crystal  symmetry  method  effective density of valence states at 300 K [per cm³]  distance to the next valence band of its spin [eV]  distance to the valence top of the other spin [eV]
MnS₆Ti₂Tl₂  C2/m  DFT (r2SCAN)  2.8e+19  0.17  0.29
CdCs₂S₈U₃  R3m  r2SCAN+rVV10  8.1e+20  0.00  1.57
chalconatronite (Na₂Cu(CO₃)₂·3H₂O)  -  r2SCAN+rVV10  1.4e+21  0.00  0.00
CsF₆MoPb  Imma  r2SCAN+U  9.3e+19  0.00  1.27